Calculations on ordered Cd₀.₅Zn₀.₅V₂O₄ [No. 82] with HSE06 hybrid DFT yield a volume of the conventional unit cell (28 atoms) of 313.0 Å³. Calculations on Lu1 Sn6 Y1 [No. 123] with r2SCAN meta-GGA yield a volume of the conventional unit cell (Z = 1) of 204.2 Å³.